Simulation summary

Q: What does the study of adsorption in HSE06+D4 (starting from r²SCAN's structures) give for the (001) surface plane of magnesium zirconium nitride MgZrN2 (I4_1/amd) (remark: at this coverage)?
A: The HSE06+D4 adsorption energy of hydrogen is 0.12 eV.

Task: estimate the the study of adsorption in HSE06+D4 (starting from r²SCAN's structures) result for the (100) surface of ZnBeO2 (Pna21).
Answer: HSE06+D4 adsorption energy of hydrogen 0.541 eV

Q: What does the study of adsorption in HSE06+D4 (starting from r²SCAN's structures) give for zinc-blende ZnS (100) (F-43m) (slab: large)?
A: The HSE06+D4 adsorption energy of hydrogen is 1.80 eV.